Cs₃GdI₂Cl₄ in #15 / DFT (PBE) / volume of the unit cell 1976 Å³ / number of formula units Z 4
Mg₂Zn₃Se₄Te in #160 / HSE06 hybrid DFT / volume of the conventional unit cell (hexagonal axes) 770.4 Å³ / number of formula units Z 3